First-principles data

With r²SCAN+rVV10, we obtain for melt-quenched amorphous Ta-Hf-Ti-O (cation ratio Ta:Hf:Ti = 70:17:13) (remark: a learned potential made the glass) a vibrational specific heat (harmonic, T = 100 K) of 0.132 J/g·K, a vibrational specific heat (harmonic, T = 150 K) of 0.194 J/g·K, a vibrational specific heat (harmonic, T = 200 K) of 0.242 J/g·K, a vibrational specific heat (harmonic, T = 250 K) of 0.279 J/g·K, a vibrational specific heat (harmonic, T = 300 K) of 0.307 J/g·K and a vibrational specific heat (harmonic, T = 400 K) of 0.343 J/g·K.

With r²SCAN+rVV10, we obtain for Na2PtBr5 (Cmcm) a principal EFG component V_zz at the Na site of 0.80 ×10²¹ V/m², an EFG asymmetry parameter η at the Na site of 0.10, a size of the Na NMR quadrupolar coupling C_Q of 2.01 MHz and a highest-frequency Na NQR line of 1.01 MHz.

Calculations on γ-CuTi-type TiAg with r2SCAN yield a color coordinate L* of 83, a colour parameter a* of 1, a b* value of -1 and a colour coordinate C* (CIELAB) of 2.

With r²SCAN+rVV10, we obtain for monoclinic C₁₅H₁₃FN₂O (P2₁) a calculated band gap of 3.54 eV.